K2Li2CeS4 [C2/m] was studied in r2SCAN meta-GGA, where its hole mass (at 4° from a) equals 1.5 m_e, its hole mass (along b) equals 3.1 m_e and its hole mass (at 4° from the normal to the ab plane) equals 8.2 m_e. Within r²SCAN+U, SrNiO3 [P6_3mc] is found to have a hole mass (in the ab plane) of 1.6 m_e and a hole mass (along c) of 2.9 m_e. SrCa2IrO6 [P2_1/c] was studied in r2SCAN meta-GGA, where its hole mass (at 7° from c) equals 4.3 m_e, its hole mass (along b) equals 5.6 m_e and its hole mass (at 7° from the normal to the bc plane) equals 12 m_e. Cs2ZrF6 [P-3m1] was studied in r2SCAN meta-GGA, where its hole mass (in the ab plane) equals 30 m_e and its hole mass (along c) equals 27 m_e. NiSiSe3 [C2/m] was studied in r²SCAN+rVV10, where its hole mass (at 16° from a) equals 1.4 m_e, its hole mass (along b) equals 7.9 m_e and its hole mass (at 16° from the normal to the ab plane) equals 8.4 m_e. Within r²SCAN+rVV10, K3PuSb2Te6 [C2/m] is found to have a hole mass (along b) of 8.4 m_e and a hole mass (along a) of 25 m_e. Within r2SCAN meta-GGA, BaGaB4O8(OH)·H2O [P-1] is found to have a hole mass (at 16° from the normal to the ac plane) of 5.0 m_e, a hole mass (at 4° from c) of 8.4 m_e and a hole mass (at 16° from a) of 23 m_e.